DFT results

MgMoTeO6 in No. 18 was studied in r2SCAN+rVV10 and r2SCAN, where its maximum thickness-shear-mode (TSM) coupling coefficient k² equals 0.1 %, its maximum effective transverse piezoelectric coefficient e31,f equals 0.12 C m⁻² and its highest piezoelectric harvester figure of merit equals 0.1 GPa.

LaYO2(O2) in No. 8 was studied in DFT (r2SCAN), where its maximum thickness-shear-mode (TSM) coupling coefficient k² equals 0.9 %, its maximum effective transverse piezoelectric coefficient e31,f equals 0.42 C m⁻² and its highest piezoelectric harvester figure of merit equals 1.3 GPa.

BiScTe3 in No. 160 was studied in r2SCAN+rVV10 and r2SCAN, where its maximum thickness-shear-mode (TSM) coupling coefficient k² equals 5.0 %, its maximum effective transverse piezoelectric coefficient e31,f equals 0.60 C m⁻² and its highest piezoelectric harvester figure of merit equals 0.9 GPa.

Within DFT (r2SCAN), gamma-NaAlO2 is found to have a maximum thickness-shear-mode (TSM) coupling coefficient k² of 0.0 %, a maximum effective transverse piezoelectric coefficient e31,f of 0.04 C m⁻² and a highest piezoelectric harvester figure of merit of 0.03 GPa.

ordered ZnSnSb0.5P1.5 in No. 5 was studied in r2SCAN+rVV10 and r2SCAN, where its maximum thickness-shear-mode (TSM) coupling coefficient k² equals 0.0 %, its maximum effective transverse piezoelectric coefficient e31,f equals 0.08 C m⁻² and its highest piezoelectric harvester figure of merit equals 0 GPa.

Ca4ZnCoSi4O14 in No. 81 was studied in r2SCAN+U and HSE06, where its maximum thickness-shear-mode (TSM) coupling coefficient k² equals 0.9 %, its maximum effective transverse piezoelectric coefficient e31,f equals 0.21 C m⁻² and its highest piezoelectric harvester figure of merit equals 0.46 GPa.

Within DFT (r2SCAN), CaGe(SO4)3 in No. 161 is found to have a maximum thickness-shear-mode (TSM) coupling coefficient k² of 0.5 %, a maximum effective transverse piezoelectric coefficient e31,f of 0.14 C m⁻² and a highest piezoelectric harvester figure of merit of 0.33 GPa.

Within DFT (r2SCAN), Cu2ZnGeSe4 in No. 82 is found to have a maximum thickness-shear-mode (TSM) coupling coefficient k² of 0.0 %, a maximum effective transverse piezoelectric coefficient e31,f of 0.07 C m⁻² and a highest piezoelectric harvester figure of merit of 0 GPa.

W3MoSe4S4 in P-6m2 was studied in r2SCAN+rVV10 and r2SCAN, where its maximum thickness-shear-mode (TSM) coupling coefficient k² equals 0.0 %, its maximum effective transverse piezoelectric coefficient e31,f equals 0.05 C m⁻² and its highest piezoelectric harvester figure of merit equals 0.02 GPa.

LiH2PO4 in No. 33 was studied in DFT (r2SCAN), where its maximum thickness-shear-mode (TSM) coupling coefficient k² equals 3.3 %, its maximum effective transverse piezoelectric coefficient e31,f equals 0.09 C m⁻² and its highest piezoelectric harvester figure of merit equals 0.19 GPa.